Computed values

crystal & space group & functional & result \\
\hline
Y7Pd2Pt2 & Imm2 & r²SCAN & mean Bader basin volume (Y) 18.9 Å³; mean Bader basin volume (Pd) 35.7 Å³; mean Bader basin volume (Pt) 38.9 Å³ \\
Ag3Au6Ga & P21/m & r²SCAN & mean Bader basin volume (Ag) 15.9 Å³; mean Bader basin volume (Au) 18.9 Å³; mean Bader basin volume (Ga) 12.3 Å³ \\
CaNi2O4 & No. 15 & r²SCAN+U & mean Bader basin volume (Ca) 12.0 Å³; mean Bader basin volume (Ni) 8.3 Å³; mean Bader basin volume (O) 12.3 Å³ \\
PbCrO3 & Pm-3m & r²SCAN+U & mean Bader basin volume (Pb) 17.5 Å³; mean Bader basin volume (Cr) 6.8 Å³; mean Bader basin volume (O) 11.0 Å³ \\